Crystal	Symmetry	Case	Method	Remark	Result
α-cobaltous iodide	-	-	r2SCAN+U+rVV10 and PBEsol+U	-	electronic permittivity 6.30; ionic permittivity 2.32; refractive index 2.51; birefringence 0.303; reflectance below the gap 0.185; electronic polarisability 14.3 Å³ per formula unit
Sc2PSe	Pmmn	-	vdW-DF3-opt1	-	density of states within about 0.2 eV of the Fermi level 0.350 states/eV per atom
HfZr₂C₂	C2/c, #15	-	the RPA on formation and cohesion (on r2SCAN's orbitals)	from hcp Zr	formation energy by the RPA -0.84 eV per atom
GdBi2O4Cl	P4/mmm	(102) surface, ending in O over O and Bi, from the bulk band edges	r2SCAN	-	surface ionization energy 6.00 eV
Pd5Cu4Ga	P4/mmm	-	r2SCAN	-	colour CIELAB (L*) 82; colour CIELAB (a*) 1; colour CIELAB (b*) 6; colour CIELAB (C*) 6
Ti₂Co₂Ga	Immm, #71	-	r2SCAN	-	elastic constant (C44) 24.0 GPa; elastic constant (C55) 50.9 GPa; elastic constant (C66) 69.6 GPa
La₂SnTe	R3̄m, #166	-	r2SCAN+rVV10	metallic, and in good metals electrons carry most of the heat	bulk over shear modulus 1.84; longitudinal sound speed 3.77 km/s; transverse sound speed 2.11 km/s; mean sound speed 2.35 km/s; Debye temperature 214 K; minimum lattice thermal conductivity 0.42 W/(m K)
CaNiAl₄	Pmma, #51	-	r2SCAN	-	mean Bader charge (Ca) 1.29 e; mean Bader charge (Ni) -4.05 e; mean Bader charge (Al) 0.69 e